Simulation summary

orthorhombic In4PdSr (space group Cmcm, #63), dilute-limit Cu incorporation
functional: r2SCAN meta-GGA
remark: it replaces Pd
heat of solution at saturation: 0.06 eV
change of volume: -2.1 Å³ per solute atom

hexagonal Ti6Si2B (space group P-62m, #189), dilute-limit Cr incorporation
functional: r2SCAN meta-GGA
remark: it replaces Ti
heat of solution at saturation: 0.47 eV
change of volume: -4.7 Å³ per solute atom
solute moment: 2.1 μB

Cu2HgSnTe4 (space group I-42m), dilute Mn solute
functional: r²SCAN+rVV10
remark: it replaces Hg
heat of solution at saturation: 0.19 eV
change of volume: -6.9 Å³ per solute atom
solute moment: 4.3 μB

Ti2AlC MAX phase (space group P63/mmc), dilute Bi solute
functional: r2SCAN meta-GGA
remark: it replaces Al
heat of solution at saturation: -0.55 eV
change of volume: 3.8 Å³ per solute atom

tetragonal titanium trialuminide (space group I4/mmm, #139), dilute-limit Mn incorporation
functional: r2SCAN meta-GGA
remark: it replaces Ti
heat of solution at saturation: 0.44 eV
change of volume: -3.3 Å³ per solute atom
solute moment: 3.2 μB

orthorhombic AlPtCa (space group Pnma, #62), dilute-limit Sc incorporation
functional: r2SCAN meta-GGA
remark: it replaces Ca
heat of solution at saturation: 0.28 eV
change of volume: -6.9 Å³ per solute atom

tetragonal Ti3Ge (space group I-4, #82), dilute-limit Ga incorporation
functional: r2SCAN meta-GGA
remark: it replaces Ge
heat of solution at saturation: 0.28 eV
change of volume: 1.4 Å³ per solute atom

laitakarite (Bi4Se3), dilute-limit Sb incorporation
functional: r²SCAN+rVV10
remark: it replaces Bi
heat of solution at saturation: 0.02 eV
change of volume: -3.0 Å³ per solute atom

alpha-Zr5Si4, dilute-limit Ga incorporation
functional: r2SCAN meta-GGA
remark: it replaces Si
heat of solution at saturation: 0.26 eV
change of volume: 2.8 Å³ per solute atom

LiMg2Ga (space group Fm-3m), dilute Al solute
functional: r2SCAN meta-GGA
remark: it replaces Ga
heat of solution at saturation: 0.12 eV
change of volume: 4.6 Å³ per solute atom
strongest binding with a neighbouring vacancy: -0.05 eV

B2 ruthenium monoaluminide (space group Pm-3m, #221), dilute-limit Te incorporation
functional: r2SCAN meta-GGA
remark: it replaces Al
heat of solution at saturation: 0.65 eV
change of volume: 6.3 Å³ per solute atom

hexagonal Pd2Mg5 (space group P63/mmc, #194), dilute-limit Al incorporation
functional: r2SCAN meta-GGA
remark: it replaces Mg
heat of solution at saturation: -0.02 eV
change of volume: -6.2 Å³ per solute atom

tetragonal NiSrGe3 (space group I4mm, #107), dilute-limit As incorporation
functional: r2SCAN meta-GGA
remark: it replaces Ge
heat of solution at saturation: 0.52 eV
change of volume: 1.1 Å³ per solute atom

tetragonal Ti2CN (space group P4/mmm, #123), dilute-limit Si incorporation
functional: r2SCAN meta-GGA
remark: it replaces Ti
heat of solution at saturation: 2.59 eV
change of volume: -2.9 Å³ per solute atom

hexagonal RuCo3 (space group P-6m2, #187), dilute-limit Nb incorporation
functional: r2SCAN meta-GGA
remark: it replaces Co
heat of solution at saturation: 0.50 eV
change of volume: 7.1 Å³ per solute atom
solute moment: 0.3 μB

tetragonal InCo2Zr2 (space group P4/mbm, #127), dilute-limit Si incorporation
functional: r2SCAN meta-GGA
remark: it replaces Co
heat of solution at saturation: 0.47 eV
change of volume: 2.9 Å³ per solute atom